Sn₂CN₄ (space group Aea2) was studied in DFT-r2SCAN, where its largest N–ligand distance in the first coordination shell equals 2.042 Å. Within DFT-r2SCAN, In₇N₃As₃Sb (space group Imm2) is found to have a largest N–ligand distance in the first coordination shell of 2.282 Å.